Simulation summary

compound  method  remark  result  lab value
Pnnm OsP2(101) on P4/nmm LaOF(001)  r²SCAN+rVV10 with HSE06 band edges  -  valence-band offset (OsP<sub>2</sub> minus LaOF) 2.42 eV; conduction-band offset (OsP<sub>2</sub> minus LaOF) -2.60 eV  -
cubic CdS(110) on top of cubic Ge(110)  r²SCAN+rVV10  -  valence-band offset (CdS minus Ge) -1.69 eV  the interface of Ge with CdS: valence band offset = 1.75 eV (in size)
cubic FeSi(100) on top of hexagonal MoTe<sub>2</sub>(0001)  r²SCAN+rVV10 with HSE06 band edges  -  valence-band offset (FeSi minus MoTe<sub>2</sub>) 0.124 eV; conduction-band offset (FeSi minus MoTe<sub>2</sub>) 0.371 eV  -
α-Ge<sub>3</sub>N<sub>4</sub>(10-10) on top of cuprite Cu<sub>2</sub>O(110)  r²SCAN+rVV10 with HSE06 band edges  -  valence-band offset (Ge<sub>3</sub>N<sub>4</sub> minus Cu<sub>2</sub>O) -0.693 eV; conduction-band offset (Ge<sub>3</sub>N<sub>4</sub> minus Cu<sub>2</sub>O) 1.18 eV  -
tetragonal InGaAs<sub>2</sub>(001) [zincblende (100)] on top of tetragonal CdGeAs<sub>2</sub>(100), fit 4  r²SCAN+rVV10 with dielectric-dependent hybrid r²SCAN band edges  not checked against measurements  valence-band offset (InGaAs<sub>2</sub> minus CdGeAs<sub>2</sub>) -0.01 eV; conduction-band offset (InGaAs<sub>2</sub> minus CdGeAs<sub>2</sub>) 0.12 eV  -
cubic Li<sub>2</sub>Se(110) on top of cubic BaSnO<sub>3</sub>(100), fit 2  r²SCAN+rVV10 with HSE06 band edges  -  valence-band offset (Li<sub>2</sub>Se minus BaSnO<sub>3</sub>) 1.85 eV; conduction-band offset (Li<sub>2</sub>Se minus BaSnO<sub>3</sub>) 2.95 eV  -
rhombohedral NaYS<sub>2</sub>(0001) on top of rhombohedral NaErS<sub>2</sub>(0001), fit 3  r²SCAN+rVV10 with HSE06 band edges  4f levels left out  valence-band offset (NaYS<sub>2</sub> minus NaErS<sub>2</sub>) -0.0695 eV; conduction-band offset (NaYS<sub>2</sub> minus NaErS<sub>2</sub>) -0.0262 eV  -
P41212 SiO2(001) on P-1 HfZrO4(001) [baddeleyite (001)], fit 2  r²SCAN+rVV10 with HSE06 band edges  -  valence-band offset (SiO<sub>2</sub> minus HfZrO<sub>4</sub>) -1.09 eV; conduction-band offset (SiO<sub>2</sub> minus HfZrO<sub>4</sub>) 1.10 eV  -